DFT results

Crystal	Space group	Method	Result
Na2Ca3PuO6	C2/m	r2SCAN+U	minimum plutonium–oxygen bond distance d_min 2.25 Å; minimum calcium–oxygen bond distance d_min 2.32 Å; minimum sodium–oxygen bond distance d_min 2.46 Å
C30H24F6N8O8S2Zn	#2	r2SCAN+rVV10	minimum oxygen–hydrogen bond distance d_min 0.98 Å; minimum nitrogen–hydrogen bond distance d_min 1.02 Å; minimum carbon–hydrogen bond distance d_min 1.08 Å; minimum carbon–nitrogen bond distance d_min 1.28 Å; minimum carbon–fluorine bond distance d_min 1.33 Å; NN C–C separation 1.38 Å
Ba2Sn2Sb3	C2/m	r2SCAN+rVV10	minimum tin–antimony bond distance d_min 2.91 Å; minimum barium–antimony bond distance d_min 3.47 Å
tetrapotassium divanadate	#12	r²SCAN	minimum vanadium–oxygen bond distance d_min 1.68 Å; minimum potassium–oxygen bond distance d_min 2.58 Å